Crystal & Space group & Method & Compression modulus [GPa] \\
\hline
trigonal Ga$_{6}$As$_{5}$N & P31m & PET-MAD-S 1.6 (machine-learned potential) & 76 \\